DFT results

Within r²SCAN, ZnMn$_{2}$O$_{6}$ (space group P$\bar{3}$1m) is found to have a bulk modulus B$_{0}$ of 164 GPa.